DFT results

According to r²SCAN, RbNaNb₂O₆ (space group Amm2, #38) has a unit cell volume of 260.8 Å³ and a number of formula units Z of 2. According to r²SCAN, Sr₃AuAl₃Ge₂ (space group P6̄2m, #189) has a unit cell volume (Z = 1) of 210.4 Å³ and a volume per atom of 23.38 Å³. At the r2SCAN+rVV10 level, Ba2UMg2As4 (space group C2/m) shows a unit cell volume (Z = 2) of 494.8 Å³. At the SevenNet-l3i5 (machine-learned potential) level, Cd4S3Se (space group P3m1) shows a unit cell volume of 217.1 Å³ and a number of formula units Z of 1. At the r²SCAN level, Na₂La₂Sb₂O (space group I4/mmm, #139) shows a unit cell volume (Z = 2) of 418.3 Å³. According to r2SCAN+U, KCoAsO₄ (space group P6₃, #173) has a unit cell volume (Z = 2) of 227.8 Å³. According to r²SCAN, antiperovskite Sr₃BiN has a unit cell volume (Z = 1) of 142.4 Å³. According to r²SCAN, CsRb₂K₂LiBi₂ (space group R3̄m, #166) has a unit cell volume (hexagonal axes) of 1024 Å³ and a number of formula units Z of 3. According to r²SCAN, chalcopyrite CdGeAs₂ has a unit cell volume (16 atoms) of 404.0 Å³. According to r²SCAN, Pb₂BeSi₂O₇ (space group P4₂/mnm, #136) has a unit cell volume (Z = 4) of 624.5 Å³ and a volume per atom of 13.01 Å³. At the r²SCAN level, Th₃Os₃Ir₄B₂ (space group R3m, #160) shows a unit cell volume (hexagonal axes, Z = 3) of 592.6 Å³. According to PET-MAD-S 1.6 (machine-learned potential), ZnCd3Te4 (space group Pmm2) has a unit cell volume of 267.2 Å³ and a number of formula units Z of 1. At the LDA level, Ti4Bi2Sb5As (space group Amm2) shows a unit cell volume of 497.1 Å³ and a number of formula units Z of 2. At the PBE+D3(BJ) level, As₃Se₂S (space group P3̄m1, #164) shows a unit cell volume of 120.5 Å³, a number of atoms in the cell of 6 and a volume per atom of 20.08 Å³. According to r2SCAN+U, CuCo₂O₄ (space group I4₁/amd, #141) has a unit cell volume of 258.2 Å³ and a number of formula units Z of 4. At the SevenNet-l3i5 (machine-learned potential) level, In4Bi3Sb (space group P-43m) shows a unit cell volume of 314.7 Å³ and a number of formula units Z of 1. According to GGA-PBEsol, CoCd5O6 (space group P3m1) has a unit cell volume of 185.0 Å³ and a number of atoms in the cell of 12. At the SevenNet-0 (machine-learned potential) level, Mg2Hg2Se3S (space group Pm) shows a unit cell volume of 223.7 Å³ and a number of formula units Z of 1. According to GGA-PBEsol, LiBiPb2O6 (space group R3) has a unit cell volume (hexagonal axes, Z = 3) of 419.0 Å³. At the mBEEF level, HfTi₅Ge₄ (space group P4/m, #83) shows a unit cell volume of 162.7 Å³ and a number of formula units Z of 1. According to GGA-PBEsol, Sc₂PdAu (space group Fm3̄m, #225) has a unit cell volume of 290.9 Å³ and a number of formula units Z of 4. At the PET-OMAD-S (machine-learned potential) level, NbW₃ (space group Immm, #71) shows a unit cell volume of 128.9 Å³ and a number of formula units Z of 2. At the r²SCAN level, Ga₃Al₂SiSb₄ (space group P1, #1) shows a unit cell volume (10 atoms) of 275.6 Å³ and a volume per atom of 27.56 Å³. According to r²SCAN, ilmenite NaBiO₃ has a unit cell volume (hexagonal axes) of 429.6 Å³, a number of formula units Z of 6 and a volume per atom of 14.32 Å³. At the r²SCAN level, La₃Mg₂Ag₄ (space group C2/m, #12) shows a unit cell volume (Z = 2) of 458.8 Å³. According to r²SCAN, Pt (space group Fm3̄m, #225) has a unit cell volume (4 atoms) of 61.21 Å³. According to HSE, TaNbAu₄ (space group Cmmm, #65) has a unit cell volume (12 atoms) of 205.0 Å³ and a volume per atom of 17.08 Å³. According to PBEsol+D3, Sr₂AgAs (space group Fm3̄m, #225) has a unit cell volume of 420.9 Å³ and a number of formula units Z of 4. At the r²SCAN level, VAlAsO (space group P4/nmm) shows a unit cell volume of 108.6 Å³ and a number of formula units Z of 2. According to r²SCAN, Ba₆WO₆F₆ (space group R3̄, #148) has a unit cell volume (hexagonal axes, Z = 3) of 1080 Å³ and a volume per atom of 18.94 Å³. At the r2SCAN+D3(BJ) level, Sc₂Rh₆B (space group Fm3̄m, #225) shows a unit cell volume (Z = 4) of 497.9 Å³. According to MACE-MPA-0 (machine-learned potential), Rb₃TlLa₂In₂O₈ (space group C2/m, #12) has a unit cell volume of 582.9 Å³ and a number of formula units Z of 2.